Calculated properties

DFT-r2SCAN gives HfPd6Bi [P4/mmm] an energy above hull of 12 meV/atom, a cohesive energy of 4.71 eV/atom, a states at Fermi level of 0.37 per eV per atom, an unenhanced Sommerfeld coefficient of 6.88 mJ/(mol K²), a density of 12.89 g/cm³ and a formation energy with spin-orbit coupling of -0.532 eV/atom.
DFT-r2SCAN gives Ca2RhO3 [Immm] an energy above hull of 89 meV/atom, a cohesive energy of 5.37 eV/atom, a states at Fermi level of 0.17 per eV per atom, an unenhanced Sommerfeld coefficient of 2.34 mJ/(mol K²) and a density of 4.94 g/cm³.